First-principles data

1. (211)-oriented AsBSi2 surface [I-42d]: r²SCAN (remark: may be polar) surface energy 1.58 J/m2
2. P2PdRb4Se8 [P-1]: HSE06 calculated least direct gap 2.30 eV, calculated band gap with spin-orbit coupling 2.27 eV